Simulation summary

ScPd₂Zn₃ (P6/mmm, no. 191)
functional: DFT (PBEsol)
unit cell volume (Z = 1): 94.37 Å³
volume per atom: 15.73 Å³

MgZn2CdO4 (Pm)
functional: SCAN
unit cell volume: 107.1 Å³
number of formula units Z: 1

SrRhZnAl₂ (I4mm, no. 107)
functional: PET-OMat-S (machine-learned potential)
unit cell volume: 204.3 Å³
number of formula units Z: 2

GeSiO4 (P-421m)
functional: rigid-ion Morse (force field)
conventional cell volume: 106.6 Å³
number of atoms in the cell: 12
volume per atom: 8.879 Å³